DFT results

Calculations on BaTb2S4 (Pnma, orthorhombic) with r2SCAN+rVV10 yield a bulk modulus of 65 GPa.